Simulation summary

Compound; Symmetry; Case; Theory; Remark; Result
HfTi₂Ru₃; P4/mmm; -; DFT (r2SCAN); -; "shear modulus 111 GPa; Young's modulus 285 GPa; Poisson ratio 0.29; density 10.5 g/cm³; hydrostatic bulk modulus 221 GPa; universal anisotropy index 0.42"
BaCaPtAl; R3m; -; DFT (PBEsol); -; theoretical band gap 0.0 eV
La₄As₂Se₃; Immm; -; DFT (r2SCAN); -; "density 5.33 g/cm³; energy above competing phases 70 meV/atom; cohesive energy 5.29 eV/atom"
HfRh₂Ga; I4/mmm; Rh-site Ru, 1 in 16; DFT (r2SCAN); -; substitution energy 0.5 eV
Ho₂ZrRe₂Si₃; Cmcm; -; DFT (r2SCAN); -; mean energy of a set of vacancies 2.37 eV
Tl₃TmY₂S₆; C2/m; -; r2SCAN+rVV10; -; "field gradient Vzz (Y) 1.83 ×10²¹ V/m²; field gradient's asymmetry (Y) 0.07"
La2CF; R3m; -; DFT (r2SCAN); -; "states at the Fermi level per eV per atom of its element (La 5d) 0.78; states at the Fermi level per eV per atom of its element (La 4f) 0.078; states at the Fermi level per eV per atom of its element (C 2p) 0.045; states at the Fermi level per eV per atom of its element (F 2p) 0.022"
Fe₅Co₃; Im3̄m; -; DFT (r2SCAN); -; "rms displacement along one axis at 0 K (Fe) 0.037 Å; rms displacement along one axis at 0 K (Co) 0.037 Å"
natisite-type lithium vanadyl silicate; -; -; r2SCAN+U; -; net moment 0.0 μB per atom
La2AgAl6Si4; R-3m; -; DFT (r2SCAN); -; states at the Fermi level 0.27 per eV per atom
ZrCr2; I41/amd; -; DFT (r2SCAN); -; energy of formation 0.1 eV per atom
IrC6N6H3; P-31m; -; DFT (r2SCAN); -; energy of formation 0.2 eV per atom
KAg₂AsO₄; I4̄2m; -; HSEsol; -; theoretical band gap 1.8 eV
CaPt₂Al₂; P4/nmm; -; DFT (r2SCAN); -; "absorption of a small sphere in water (400 to 700 nm) 28 μm²/μm³; absorption of a small sphere in water (700 to 1350 nm) 3.7 μm²/μm³"
AgCuS (silver copper sulfide); Cmcm; -; BLYP; -; mean electron mass 0.43 electron masses
PtI2Cl2; Cmmm; -; r2SCAN+rVV10; -; "quadrupole coupling size (Cl) 55.8 MHz; highest NQR line (Cl) 27.9 MHz"
VP (vanadium phosphide); P6̄m2; -; rMS-RPBEl; doubtful: the average over energy may be far from the value at the Fermi level itself, and can even change the other way; density of states within about 0.4 eV of the Fermi level 0.434 states/eV per atom
Sr₃Pd₂Sn₂; Pbcm; -; DFT (r2SCAN); -; states at Fermi level with spin-orbit coupling 0.36 per eV per atom
Heusler ScPd₂Al; Fm3̄m; -; DFT (r2SCAN); -; "absorption of a small sphere in water (400 to 700 nm) 28 μm²/μm³; absorption of a small sphere in water (700 to 1350 nm) 4.5 μm²/μm³"
Rb3MnS3; P21/c; -; r2SCAN+rVV10; -; energy of formation -1.2 eV per atom
C16H16N2O5S; P21; -; r2SCAN with spin–orbit coupling; -; "valence spin splitting 0.00 meV; conduction spin splitting 0.00 meV"
La3ZnGaSe7; P63; La vacancy, in the growth that favours it most; r2SCAN+rVV10 with HSE06 band edges; -; formation energy with Fermi level in mid gap 1.57 eV
LiNbFeSn; F4̄3m; +1% biaxial strain in the (001) plane, other dimensions held; DFT (PBEsol); -; "energy relative to the unstrained cell 2.850 meV/atom; mean in-plane stress, positive in tension 3.453 GPa"
SrMg₁₄NiO₁₆; P4/mmm; -; r2SCAN+U; -; "rms displacement along one axis at 298 K (Sr) 0.069 Å; rms displacement along one axis at 298 K (Mg) 0.070 Å; rms displacement along one axis at 298 K (Ni) 0.061 Å; rms displacement along one axis at 298 K (O) 0.076 Å"
YLu2F3Br6; C2/m; +1% uniaxial strain along [001]; optB88-vdW; -; volume 28 Å³ per atom
Sr₂GdBiO₆; P2₁/c; at 300 K; DFT (r2SCAN); -; "frequency below which heat is carried (50%) 49 cm-1; frequency below which heat is carried (90%) 136 cm-1"
Ni12PtSb3; P4/mmm; -; DFT (r2SCAN); -; "plasma frequency 2.38 eV; rms Fermi velocity 1.69 ×10⁵ m/s; resistivity times mean free path 19.6 ×10⁻¹⁶ Ω m²; lowest plasma frequency 1.76 eV; highest plasma frequency 2.64 eV; resistivity times mean free path along best axis 16.0 ×10⁻¹⁶ Ω m²"
Nb₂VN₃; P6̄2m; -; DFT (r2SCAN); -; volume 11 Å³ per atom
Sb₂O₂S; P2₁/m; -; r2SCAN+D3(BJ); -; mean distance from S to its 2 nearest neighbours 2.435 Å
BeZnGa₄SnGeP₈; Pmn2₁; -; DFT (r2SCAN); -; "smallest cell that fits Si(001) within 2% 148 Å²; strain at the best simple match to Si(001) 17.9 %"
CaSiTeO₆; P312; -; PET-MAD-S 1.6 (machine-learned potential); -; "elastic constant C44 52.13 GPa; Poisson's ratio (Hill average) 0.267; longitudinal speed of sound in a polycrystal 6.936 km/s; transverse speed of sound in a polycrystal 3.909 km/s; elastic Debye temperature 567.6 K"
B₇O₆N₃; Cm; -; the Bethe-Salpeter equation (on r2SCAN's bands); -; "binding energy of the lowest singlet exciton by the Bethe-Salpeter equation 0.512 eV; height of the first bright exciton above the lowest singlet 42 meV; separation of the lowest singlet from the first that isn't dark 0.000 meV; total oscillator strength of the first bright exciton 3.27 per nm³; best-polarised oscillator strength of the first bright exciton 9.8 per nm³"